{"formula": "LaAg2SnGe", "sg": "I4mm", "xc": "DFT-r2SCAN", "optical reflectivity R at 450 nm [%]": 51, "optical reflectivity R at 550 nm [%]": 51, "optical reflectivity R at 633 nm [%]": 48, "optical reflectivity R at 650 nm [%]": 48}
{"formula": "ScFe2Ga", "sg": "Pmma", "xc": "DFT-r2SCAN", "optical reflectivity R at 450 nm [%]": 51, "optical reflectivity R at 550 nm [%]": 53, "optical reflectivity R at 633 nm [%]": 55, "optical reflectivity R at 650 nm [%]": 56}
{"formula": "HfTiZn", "sg": "P4/nmm", "xc": "DFT-r2SCAN", "optical reflectivity R at 450 nm [%]": 52, "optical reflectivity R at 550 nm [%]": 54, "optical reflectivity R at 633 nm [%]": 54, "optical reflectivity R at 650 nm [%]": 53}
{"formula": "LaMgRh4", "sg": "F-43m", "xc": "DFT-r2SCAN", "optical reflectivity R at 450 nm [%]": 58, "optical reflectivity R at 550 nm [%]": 60, "optical reflectivity R at 633 nm [%]": 64, "optical reflectivity R at 650 nm [%]": 63}
{"formula": "Hf3Nb2Sn3", "sg": "P63/mcm", "xc": "DFT-r2SCAN", "optical reflectivity R at 450 nm [%]": 44, "optical reflectivity R at 550 nm [%]": 54, "optical reflectivity R at 633 nm [%]": 56, "optical reflectivity R at 650 nm [%]": 55}
{"formula": "GeBSe4", "sg": "I4_1/a", "xc": "r²SCAN+rVV10", "optical reflectivity R at 450 nm [%]": 22, "optical reflectivity R at 550 nm [%]": 18, "optical reflectivity R at 633 nm [%]": 16, "optical reflectivity R at 650 nm [%]": 16}
{"formula": "LaAuGa", "sg": "C2/m", "xc": "DFT-r2SCAN", "optical reflectivity R at 450 nm [%]": 48, "optical reflectivity R at 550 nm [%]": 54, "optical reflectivity R at 633 nm [%]": 54, "optical reflectivity R at 650 nm [%]": 54}
{"formula": "La4AuGa12", "sg": "Im-3m", "xc": "DFT-r2SCAN", "optical reflectivity R at 450 nm [%]": 64, "optical reflectivity R at 550 nm [%]": 70, "optical reflectivity R at 633 nm [%]": 69, "optical reflectivity R at 650 nm [%]": 69}
{"formula": "Hf3NiAl2N", "sg": "Fd-3m", "xc": "DFT-r2SCAN", "optical reflectivity R at 450 nm [%]": 43, "optical reflectivity R at 550 nm [%]": 45, "optical reflectivity R at 633 nm [%]": 51, "optical reflectivity R at 650 nm [%]": 51}
{"formula": "Nb2Ru5SiB2", "sg": "P4/mbm", "xc": "DFT-r2SCAN", "optical reflectivity R at 450 nm [%]": 52, "optical reflectivity R at 550 nm [%]": 55, "optical reflectivity R at 633 nm [%]": 54, "optical reflectivity R at 650 nm [%]": 54}
{"formula": "Ca4IrGa3", "sg": "Pmm2", "xc": "DFT-r2SCAN", "optical reflectivity R at 450 nm [%]": 44, "optical reflectivity R at 550 nm [%]": 53, "optical reflectivity R at 633 nm [%]": 52, "optical reflectivity R at 650 nm [%]": 52}
{"formula": "CaLa2Bi3", "sg": "Immm", "xc": "r²SCAN+rVV10", "optical reflectivity R at 450 nm [%]": 34, "optical reflectivity R at 550 nm [%]": 32, "optical reflectivity R at 633 nm [%]": 31, "optical reflectivity R at 650 nm [%]": 31}